{"formula": "ordered Hf0.5Zr0.5O2", "sg": "Pc", "case": "defect pair of a fluorine substitutional on oxygen and a native oxygen interstitial, atomically ordered alloy", "xc": "PBE0", "remark": "F_O–O_i(-1) has rearranged away from the named sites; the host may rearrange around F_O–O_i(-3)", "E(3-/1-) - E_VBM [eV]": 5.64}
{"formula": "RuBiSe", "sg": "P21/c", "case": "ruthenium vacancy", "xc": "HSE", "remark": "further charges may be stable", "E(0/1+) - E_VBM [eV]": 0.39, "E_CBM - E(0/1+) [eV]": 0.56, "E(1-/0) - E_VBM [eV]": 0.47, "E_CBM - E(1-/0) [eV]": 0.47, "E(2-/1-) - E_VBM [eV]": 0.58, "E_CBM - E(2-/1-) [eV]": 0.36}
{"formula": "AgMoO6P", "sg": "P21/c", "case": "silver vacancy, crystallographic site 4e, x/a = 0.08, y/b = 0.21, z/c = 0.13", "xc": "r2SCAN with HSE06 band edges", "remark": "further charges may be stable", "E(1-/0) - E_VBM [eV]": 0.88, "E_CBM - E(1-/0) [eV]": 2.48}
{"formula": "β-YB3H12", "case": "calcium substitutional on yttrium", "xc": "HSE", "E(1-/1+) - E_VBM [eV]": 2.86, "E_CBM - E(1-/1+) [eV]": 3.04}
{"formula": "4H-SiC", "sg": "P63mc", "case": "Ge on Si's site next to Sc on Si's site", "xc": "r²SCAN", "E(1-/0) - E_VBM [eV]": 0.23}
{"formula": "Al2CaBa2P4", "sg": "C2/m", "case": "lanthanum substitutional on calcium", "xc": "r2SCAN+rVV10 with HSE06 band edges", "E(0/1+) - E_VBM [eV]": 1.00, "E_CBM - E(0/1+) [eV]": 0.02}
{"formula": "V2O9Se2", "sg": "P21/c", "case": "oxygen vacancy, crystallographic site 4e, x/a = 0.06, y/b = 0.54, z/c = 0.84", "xc": "r2SCAN+rVV10 with HSE06 band edges", "remark": "further charges may be stable", "E(0/2+) - E_VBM [eV]": 2.09, "E_CBM - E(0/2+) [eV]": 1.22}
{"formula": "corundum (Al2O3)", "case": "defect pair of a carbon substitutional on aluminum and a carbon substitutional on oxygen", "xc": "HSE", "remark": "a level of C_Al–C_O may be missing", "E(0/3+) - E_VBM [eV]": 3.08, "E_CBM - E(0/3+) [eV]": 5.03, "E(1-/0) - E_VBM [eV]": 3.52, "E_CBM - E(1-/0) [eV]": 4.59, "E(3-/1-) - E_VBM [eV]": 5.73, "E_CBM - E(3-/1-) [eV]": 2.38}
{"formula": "ZnTbCsSe3", "sg": "Cmcm", "case": "antisite terbium on the cesium sublattice", "xc": "r2SCAN+rVV10 with HSE06 band edges", "remark": "further charges may be stable; 4f levels left out", "E(0/2+) - E_VBM [eV]": 2.01, "E_CBM - E(0/2+) [eV]": 0.98, "E(1-/0) - E_VBM [eV]": 2.44, "E_CBM - E(1-/0) [eV]": 0.55}
{"formula": "InAsS4", "sg": "I-4", "case": "tin substitutional on indium", "xc": "HSE", "E(1-/1+) - E_VBM [eV]": 2.02, "E_CBM - E(1-/1+) [eV]": 0.92}
{"formula": "TlBiTe2", "sg": "R-3m", "case": "interstitial Tl", "xc": "r2SCAN+rVV10 with HSE06 band edges", "E(0/1+) - E_VBM [eV]": 0.67, "E_CBM - E(0/1+) [eV]": 0.00}
{"formula": "Ag2GaBO4", "sg": "I-4", "case": "Ho on Ag's site, site 2a at 0 0 0", "xc": "r2SCAN with HSE06 band edges", "remark": "further charges may be stable; 4f levels left out", "E(1+/2+) - E_VBM [eV]": 1.93, "E_CBM - E(1+/2+) [eV]": 0.14, "E_CBM - E(0/1+) [eV]": 0.04}
{"formula": "GaSe", "sg": "C2/m", "case": "nitrogen substitutional on selenium, lattice site 4i, frac. coords [0.34, 0, 0.32]", "xc": "r2SCAN+rVV10 with HSE06 band edges", "E(1-/0) - E_VBM [eV]": 0.59, "E_CBM - E(1-/0) [eV]": 1.56}
{"formula": "ordered MgTe0.5Se0.5", "sg": "P3m1", "case": "magnesium vacancy, crystallographic site 1a located at 0, 0, 0", "xc": "r2SCAN+rVV10 with HSE06 band edges", "E(2-/1-) - E_VBM [eV]": 1.40, "E_CBM - E(2-/1-) [eV]": 1.26}
{"formula": "CdGaPS", "sg": "R3m", "case": "P vacancy", "xc": "DD-RSH-CAM", "remark": "further charges may be stable", "E(1+/3+) - E_VBM [eV]": 0.78, "E_CBM - E(1+/3+) [eV]": 1.60, "E(0/1+) - E_VBM [eV]": 1.51, "E_CBM - E(0/1+) [eV]": 0.86, "E(1-/0) - E_VBM [eV]": 1.70, "E_CBM - E(1-/0) [eV]": 0.67}
{"formula": "Ga5As3Se3", "sg": "Pmm2", "case": "gallium vacancy, crystallographic site 1a located at 0, 0, 0", "xc": "r2SCAN+rVV10 with HSE06 band edges", "remark": "further charges may be stable", "E(3-/1+) - E_VBM [eV]": 0.39, "E_CBM - E(3-/1+) [eV]": 1.08}
{"formula": "GaPSeS3", "sg": "P1", "case": "interstitial H", "xc": "r2SCAN with HSE06 band edges", "remark": "further charges may be stable", "E(1-/1+) - E_VBM [eV]": 1.78, "E_CBM - E(1-/1+) [eV]": 1.35}
{"formula": "HfSiO4", "sg": "I41/amd", "case": "N on O's site next to P on Si's site", "xc": "r²SCAN", "remark": "N_O–P_Si(+5) may not be converged", "E(2+/5+) - E_VBM [eV]": -0.03}
{"formula": "wurtzite MgSe", "case": "arsenic substitutional on selenium", "xc": "r2SCAN+rVV10 with HSE06 band edges", "E(1-/0) - E_VBM [eV]": 1.56, "E_CBM - E(1-/0) [eV]": 2.13}
{"formula": "Ca(OH)Cl", "sg": "P63mc", "case": "N on O's site", "xc": "r2SCAN with HSE06 band edges", "E(1-/0) - E_VBM [eV]": 3.54, "E_CBM - E(1-/0) [eV]": 3.35}
{"formula": "InRb6P3S14", "sg": "C2/c", "case": "arsenic substitutional on sulfur, at (0.13, 0.39, 0.24), Wyckoff 8f", "xc": "r2SCAN+rVV10 with HSE06 band edges", "E(0/1+) - E_VBM [eV]": 0.67, "E_CBM - E(0/1+) [eV]": 2.39, "E(1-/0) - E_VBM [eV]": 1.80, "E_CBM - E(1-/0) [eV]": 1.26}
{"formula": "orthorhombic Ag2SO4", "sg": "Fddd", "case": "cadmium substitutional on silver", "xc": "DD-RSH-CAM", "remark": "further charges may be stable", "E(1-/1+) - E_VBM [eV]": 4.50, "E_CBM - E(1-/1+) [eV]": 0.55}
{"formula": "Zn2MgO3", "sg": "Imm2", "case": "lithium substitutional on magnesium", "xc": "r2SCAN with HSE06 band edges", "remark": "further charges may be stable", "E(1-/0) - E_VBM [eV]": 0.89, "E_CBM - E(1-/0) [eV]": 2.31}
{"formula": "monoclinic HfO2", "sg": "P21/c", "case": "Ti on Hf's site next to a vacancy of Hf", "xc": "HSE", "remark": "the host may rearrange around Ti_Hf–v_Hf(-1); the host may rearrange around Ti_Hf–v_Hf(-2); Ti_Hf–v_Hf can rearrange into a lower defect", "E(2-/1-) - E_VBM [eV]": 1.97, "E_CBM - E(2-/1-) [eV]": 3.72}
{"formula": "m-ZrO2", "case": "defect pair of a silicon substitutional on zirconium and fluorine in an interstitial position", "xc": "r²SCAN", "remark": "Si_Zr–F_i(+1) can rearrange into a lower defect; Si_Zr–F_i can rearrange into a lower defect; the host may rearrange around Si_Zr–F_i(+1); the host may rearrange around Si_Zr–F_i(+2)", "E(1+/2+) - E_VBM [eV]": -0.24}
{"formula": "TaNdNaKO5", "sg": "P4/nmm", "case": "sodium vacancy", "xc": "r2SCAN with HSE06 band edges", "remark": "4f levels left out", "E(2+/3+) - E_VBM [eV]": 0.48, "E_CBM - E(2+/3+) [eV]": 4.49, "E(1-/0) - E_VBM [eV]": 1.17, "E_CBM - E(1-/0) [eV]": 3.81}
{"formula": "GaInCuAgTe4", "sg": "I-4", "case": "tellurium vacancy", "xc": "HSE", "E(0/2+) - E_VBM [eV]": 0.11, "E_CBM - E(0/2+) [eV]": 1.00, "E(1-/0) - E_VBM [eV]": 0.80, "E_CBM - E(1-/0) [eV]": 0.31, "E(2-/1-) - E_VBM [eV]": 0.94, "E_CBM - E(2-/1-) [eV]": 0.16}
{"formula": "ordered Hg0.5Cd0.5Te", "sg": "Pmn21", "case": "hydrogen in an interstitial position", "xc": "DD-RSH-CAM", "E(0/1+) - E_VBM [eV]": 1.00, "E_CBM - E(0/1+) [eV]": 0.00}
{"formula": "Cd2Na14O9", "sg": "P-3", "case": "indium substitutional on cadmium", "xc": "r2SCAN with HSE06 band edges", "E(0/1+) - E_VBM [eV]": 2.79, "E_CBM - E(0/1+) [eV]": 0.09}
{"formula": "Ca3Si8P14", "sg": "P21/c", "case": "calcium vacancy, crystallographic site 4e, x/a = 0.33, y/b = 0.15, z/c = 0.83", "xc": "r2SCAN with HSE06 band edges", "remark": "further charges may be stable", "E(2-/1-) - E_VBM [eV]": 0.51, "E_CBM - E(2-/1-) [eV]": 1.01}
{"formula": "Cu2HgSiTe3S", "sg": "Cm", "case": "Al on Si's site", "xc": "HSE", "E(1-/0) - E_VBM [eV]": 0.02, "E_CBM - E(1-/0) [eV]": 0.77}
{"formula": "WCaBa2O6", "sg": "I4/m", "case": "potassium substitutional on barium", "xc": "DD-RSH-CAM", "E(0/1+) - E_VBM [eV]": 1.69, "E_CBM - E(0/1+) [eV]": 3.89, "E(1-/0) - E_VBM [eV]": 1.83, "E_CBM - E(1-/0) [eV]": 3.75}